Computed values

Ga2Al4PNAs4 (Cm) was studied in GFN1-xTB (tight binding), where its lowest zone-centre optic mode frequency (negative when imaginary) equals 54.44 cm-1.
Within HSE06+SOC, n-type carriers in SrAgScSe3 (strontium silver scandium selenide) (P21/m) is found to have a S (600 K, doping 1e+18 cm⁻³) of -531 μV/K, a S (600 K, doping 1e+19 cm⁻³) of -334 μV/K, a S (600 K, doping 1e+20 cm⁻³) of -151 μV/K and a S (600 K, doping 1e+21 cm⁻³) of -36 μV/K.
YCoTeO6 (P-31c) was studied in r²SCAN+U, where its mean phonon frequency ⟨ω⟩ for Y atoms equals 171 cm-1, its mean phonon frequency ⟨ω⟩ for Co atoms equals 352 cm-1, its mean phonon frequency ⟨ω⟩ for Te atoms equals 263 cm-1 and its mean phonon frequency ⟨ω⟩ for O atoms equals 486 cm-1.
Within DFT-HSE06, TlPbPS4 (Pnma) is found to have a theoretical energy band gap of 2.75 eV.
Within OFR2, Ti2WAl3 (Cmmm) is found to have a formation energy per atom of -0.31 eV per atom.
zinc thiogallate (Fd-3m) was studied in DFT-PBEsol, where its magnetic moment equals 0.00 Bohr magnetons per atom.
Within PET-MAD-S 1.6 (machine-learned potential), intermetallic Au4AgSn (C2/m) is found to have a polycrystalline shear modulus in the Voigt-Reuss-Hill approximation of 12.83 GPa, a Young's modulus (Voigt–Reuss–Hill average) of 36.93 GPa, a νH of 0.439, a vL (polycrystal) of 2.789 km/s, a S-wave velocity of the polycrystalline material of 0.922 km/s and an elastic Debye temperature θD of 117.9 K.
YCr2S4 (yttrium chromium sulfide) (Imma) was studied in DFT-r2SCAN, where its electric field gradient (EFG) Vzz at yttrium nuclei equals -1.82 ×10²¹ V/m² and its EFG asymmetry parameter η at the Y site equals 0.30.
neodymium oxyfluoride (Pnma) was studied in DFT-r2SCAN, where its C44 equals 37.8 GPa, its C55 equals 54.3 GPa and its C66 equals 51.9 GPa.
MnTa3S6 (P6322) was studied in DFT-r2SCAN, where its partial DOS of Mn 3d states at EF per eV and Mn atom equals 0.16, its partial DOS of Ta 5d states at EF per eV and Ta atom equals 0.64 and its partial DOS of S 3p states at EF per eV and S atom equals 0.082.
Within r²SCAN+rVV10 with HSE06 band edges, the point defect V_S in ordered Bi2Se0.5S2.5 (C2/m) (4i site at (0.33, 0, 0.65), under the growth conditions most favorable for the defect) (remark: further charges may be stable) is found to have a formation energy in the +2 charge state with the Fermi level at the valence band maximum of -1.87 eV, a formation energy in the +1 charge state with the Fermi level at the valence band maximum of -0.88 eV and a formation energy in the 0 charge state with the Fermi level at the valence band maximum of 0.10 eV.
intermetallic MgTaZn2 (Fm-3m) was studied in BEEF-vdW, where its lowest zone-centre optic mode frequency (negative when imaginary) equals 143.2 cm-1.
Within r²SCAN shifted to the HSE06 gap, magnesium sesquicarbide (C2/m) is found to have a theoretical blueshift of the absorption onset from the bandgap of 0.81 eV, an optical absorption edge at 10 μm⁻¹ (direct transitions only) of 3.55 eV, a direct contribution to the absorption coefficient at 589 nm of 0.00 per μm and an ideal solar cell efficiency for a 0.5 μm thick absorber with direct absorption only of 2.3 %.
PbCeAg2Br8 (P-1) was studied in r²SCAN+rVV10, where its Ag 4d orbital occupancy per atom equals 9.9, its barycentre of the filled part of the Ag 4d band referenced to the valence band edge Ev equals -2.28 eV, its Pb 6s orbital occupancy per atom equals 2.0, its barycentre of the filled part of the Pb 6s band referenced to the valence band edge Ev equals -6.93 eV, its Pb 6p orbital occupancy per atom equals 1.4 and its Ce 5d orbital occupancy per atom equals 2.0.
LuNi2SiH (Cmcm) was studied in DFT-HSE06, where its theoretical energy band gap equals 0.00 eV.
C18H16CoN6O2S2 (P-1) was studied in r²SCAN+rVV10, where its magnetic moment at the Co site equals 2.54 μB.